Calculated properties

When orthorhombic Ca₂Ir₃Al₉ [Cmcm] is calculated with r²SCAN, the plasma frequency is 3.35 eV, the rms Fermi velocity is 4.76 ×10⁵ m/s, the resistivity times mean free path is 22.3 ×10⁻¹⁶ Ω m², the lowest plasma frequency is 2.44 eV, the highest plasma frequency is 3.74 eV and the resistivity times mean free path along best axis is 18.7 ×10⁻¹⁶ Ω m².
We ran r²SCAN on orthorhombic La₃Ir₂Cu₂Ge₄ [Immm] and found that its plasma frequency is 3.21 eV, its rms Fermi velocity is 3.82 ×10⁵ m/s, its resistivity times mean free path is 19.5 ×10⁻¹⁶ Ω m², its lowest plasma frequency is 2.99 eV, its highest plasma frequency is 3.54 eV and its resistivity times mean free path along best axis is 18.8 ×10⁻¹⁶ Ω m².
We ran r2SCAN+rVV10 on Hg4CdAs2I4 [P21] and found that its energy above hull is 0.0 meV/atom, its cohesive energy is 1.80 eV/atom, its density is 6.94 g/cm³ and its formation energy with spin-orbit coupling is -0.323 eV/atom.
When B2 ZrPd [Pm-3m] is calculated with r²SCAN (remark: elastically unstable), the elastic constant (C11) is 147 GPa, the elastic constant (C12) is 150 GPa and the elastic constant (C44) is 30.1 GPa.
When a-Ge₅Se₉₅ is calculated with r2SCAN+rVV10 (remark: a learned potential made the glass), the harmonic heat capacity (100 K) is 0.229 J/(g K), the harmonic heat capacity (150 K) is 0.267 J/(g K), the harmonic heat capacity (200 K) is 0.286 J/(g K), the harmonic heat capacity (250 K) is 0.296 J/(g K), the harmonic heat capacity (300 K) is 0.302 J/(g K) and the harmonic heat capacity (400 K) is 0.308 J/(g K).
We ran r²SCAN on orthorhombic Rh₂S₃ [Pbcn] (at 300 kelvin) and found that its frequency below which heat is carried in 100 nm grains (50%) is 104 cm-1 and its frequency below which heat is carried in 100 nm grains (90%) is 170 cm-1.
We ran r2SCAN+rVV10 shifted to the HSE06 gap on cubic BaSrAuP [F4̄3m] and found that its refractive index at long wavelengths is 3.90, its electronic permittivity is 15.2, its refractive index at 589 nm is 3.04, its onset of direct absorption at 1 per μm is 1.33 eV, its calculated onset above band gap is 0.37 eV and its onset of direct absorption at 10 per μm is 1.37 eV.
We ran r²SCAN on hexagonal Mn₃Al₁₀ [P6₃/mmc] and found that its electrons per atom (filled shells, Mn 3d) is 6.0, its band centre from the Fermi level (filled shells, Mn 3d) is -2.18 eV, its electrons per atom (filled shells, Al 3p) is 2.2 and its band centre from the Fermi level (filled shells, Al 3p) is -4.18 eV.